## amorphous 90.5In2O3-9.5GeO2 (mol%)
r2SCAN+rVV10 results
remark: a learned potential made the glass
density ρ: 6.784 g cm⁻³
Young's modulus: 107.948 GPa
⟨CN_cation⟩: 5.570
average bond distance: 2.146 Å
formation energy: -1.775 eV per atom